First-principles data

Calculations on CoInF7 (C2/c) with r2SCAN+U+rVV10 yield a calculated E_gap of 1.7 eV.
With PBEsol+DMFT, we obtain for FePd2Cu (P4/mmm) a maximum dynamically screened moment of a d shell in the paramagnetic state of 2.821 μB and a maximum instantaneous local moment of a d shell of 2.962 μB.
Calculations on NiCuAl2 (I-4m2) with DFT-r2SCAN yield a lattice parameter along the a axis of 3.590 angstrom, a unit-cell parameter c of 7.699 angstrom, a theoretical density of 5.898 g/cm3 and a nearest-neighbor distance averaged over all atoms of 2.538 angstrom.
Calculations on the (100) surface of Co8Pt (I4/mmm) with r2SCAN+rVV10 yield a workfunction of 4.4 eV.
Calculations on a film of hafnium silicate (110) on GaO₂H(100) with r2SCAN+rVV10 yield a W_sep of 1.34 J/m^2, a d_min (film–substrate) of 1.62 angstrom and an interface dipole potential of 1.10 eV.
Calculations on tetragonal potassium lithium sulfide (KLiS) (P4/nmm, no. 129) (at 300 K) with DFT-r2SCAN yield a cubic anharmonic force as a percentage of the harmonic force at classical thermal displacements of 21, a four-phonon percentage of the total scattering rate of heat-carrying phonons of 9 and a percentage of κ_lat carried by phonon coherences of 4.
With r2SCAN+rVV10, we obtain for Rb3NaMg6Sn2O12 (C2/m) a calculated E_gap of 4.0 eV.
With MACE-MPA-0 (machine-learned potential), we obtain for triclinic lithium tin lead chloride (LiSnPbCl₅) (P1, no. 1) a V/N of 31 Å3/atom.
With DFT-r2SCAN, we obtain for tetragonal YTa₂Fe₂ intermetallic (I4/mmm, no. 139) an average QTAIM atomic volume of Y of 15.3 Å3, an average QTAIM atomic volume of Ta of 18.1 Å3 and an average QTAIM atomic volume of Fe of 19.0 Å3.
With DD-RSH-CAM, we obtain for tetragonal ordered Cs₁.₅Rb₀.₅N₃Br (P4, no. 75) (on the lattice of Cs3RbN6I2) a calculated min. direct gap of 7.025 eV.
Calculations on the (112) surface of CaNiGa4 (Cmcm) (ending in Ga over Ni) with DFT-r2SCAN yield a workfunction of 4.0 eV.
Calculations on trigonal titanium platinum nickel silicide (Ti₃Pt₂NiSi₃) (P3m1, no. 156) (+2% uniaxial strain along [11-20]) with DFT-HSE06 yield a calculated min. direct gap of 1.795 eV.
With r2SCAN with HSE06 band edges, we obtain for the Co_Mo defect in orthorhombic yttrium molybdenum oxide (Y₂Mo₃O₁₂) (Pba2, no. 32) (site 4c at 0.2 0.51 0.09) (remark: further charges may be stable) an emission FWHM at room temperature for hole capture in charge state -2 of 0.67 eV.
With DFT-r2SCAN, we obtain for Na2GePoO6 (P-31c) a ΔHf of -1.5 eV/atom.
Calculations on fcc ErH₃ with DFT-r2SCAN yield a shear modulus of 34.1 GPa, an elastic modulus (E) of 92.5 GPa, a lateral contraction ratio ν of 0.36, a theoretical density of 8.69 g/cm3, a B of 107 GPa and an elastic anisotropy index Aᵁ of 143. In the lab, it shows a bulk modulus of 81 GPa (fcc metal sublattice, high-pressure phase, extrapolated to zero pressure, pressure derivative fixed at 4, equation of state fit). In the lab, ErH3 (hexagonal, P-3c1) shows a density of 7.6 g/cm³ (approximate).
With DFT-HSE06, we obtain for N substituting for O (site 4 of 8) in Mg3Cd2Zn3O8 (Cm) (1 in 16) (remark: doubtful: it includes the strain energy of another functional's geometry) a substitution energy of 5.8 eV.
With vdW-DF3-opt1, we obtain for monoclinic VRh intermetallic (P2/m, no. 10) a DOS within ~0.4 eV of EF of 0.820 states/eV per atom.
Calculations on triclinic C₁₁H₁₃Br₂N₃Ni (P-1, no. 2) with r2SCAN+rVV10 yield a first-neighbor distance r(H–C) of 1.08 angstrom, a first-neighbor distance r(N–C) of 1.34 angstrom, a first-neighbor distance r(N–Ni) of 1.98 angstrom and a first-neighbor distance r(Ni–Br) of 2.41 angstrom.
With r2SCAN+rVV10, we obtain for monoclinic KGeVSe₃ (P2₁/m, no. 11) an energy above the convex hull of 31 meV/atom, a crystal binding energy relative to isolated atoms of 3.91 eV/atom and a theoretical density of 4.43 g/cm3.
With DFT-r2SCAN, we obtain for Ti10AuSb5 (I422) an average Ti Bader charge of 0.99 e, an average Au Bader charge of -1.96 e and an average Sb Bader charge of -1.60 e.
Calculations on monoclinic NiPd₈Ag₂ intermetallic (C2/m, no. 12) with DFT-r2SCAN yield an average QTAIM atomic volume of Ni of 11.2 Å3, an average QTAIM atomic volume of Pd of 15.5 Å3 and an average QTAIM atomic volume of Ag of 15.1 Å3.
With DFT-r2SCAN, we obtain for VCr3As4 (P2/m) an electric field gradient Vzz at V of -3.18 ×10²¹ V/m², an EFG asymmetry parameter η at the V site of 0.74, a V quadrupolar coupling constant CQ (absolute value) of 3.99 MHz and a position of the highest-frequency peak in the vanadium NQR spectrum of 0.805 MHz.
With DFT-r2SCAN, we obtain for BaYSi4 (Pbam) a V/N of 23 Å3/atom.
Calculations on monoclinic thallium rhodium fluoride (Tl₂RhF₅) (C2/c, no. 15) with DFT-r2SCAN yield an average Tl Bader charge of 0.88 e, an average Rh Bader charge of 1.67 e and an average F Bader charge of -0.69 e.
With DFT-r2SCAN, we obtain for orthorhombic La₂Rh₂Ga intermetallic (Cmce, no. 64) an energy of the highest-frequency phonon mode of 30 meV.
With DFT-r2SCAN, we obtain for monoclinic CaMg₂In₈ intermetallic (C2/m, no. 12) a shear modulus of 11.7 GPa, an elastic modulus (E) of 32.2 GPa, a lateral contraction ratio ν of 0.38, a theoretical density of 6.09 g/cm3, a B of 43.0 GPa and an elastic anisotropy index Aᵁ of 1.0.
Calculations on triclinic LiV₄OF₁₁ (P1, no. 1) with r2SCAN+U shifted to the HSE06 gap yield a calculated absorption edge offset above Eg of 0.23 eV, a threshold energy for direct absorption of 10 per micrometer of 2.27 eV, an absorption coefficient at 589 nm from direct transitions of 0.00 per μm and a photovoltaic efficiency limit of a 0.5 μm film from direct optical transitions of 16.6 %.
With DFT-r2SCAN, we obtain for tetragonal copper magnesium indium sulfide (CuMg₂InS₄) (I-42m, no. 121) a shear modulus of 23.2 GPa, an elastic modulus (E) of 62.2 GPa, a lateral contraction ratio ν of 0.34, a theoretical density of 3.36 g/cm3, a B of 65.5 GPa and an elastic anisotropy index Aᵁ of 1.2.
Calculations on monoclinic NaHClBr (Cm, no. 8) (-0.75% biaxial strain in the (100) plane) with HISS+SOC yield a calculated E_gap of 6.2 eV.
Calculations on the N_Si defect in monoclinic Sr₂GaSiP (P2₁/m, no. 11) with r2SCAN+rVV10 with HSE06 band edges yield a transition level ε(+1/0) measured from the VBM of 0.29 eV, a transition level ε(+1/0) measured down from the CBM of 0.15 eV, a transition level ε(0/−1) measured from the VBM of 0.29 eV and a transition level ε(0/−1) measured down from the CBM of 0.15 eV.
With DFT-r2SCAN, we obtain for orthorhombic CaLa₂Pt intermetallic (Cmcm, no. 63) an electronic DOS at the Fermi energy of 0.89 per eV per atom.
With r2SCAN+rVV10, we obtain for orthorhombic rubidium gold bromide (Rb₂AuBr) (Cmcm, no. 63) an energy above the convex hull of 18 meV/atom, a crystal binding energy relative to isolated atoms of 2.84 eV/atom, a theoretical density of 4.93 g/cm3 and an energy of formation including the spin-orbit interaction of -1.080 eV/atom.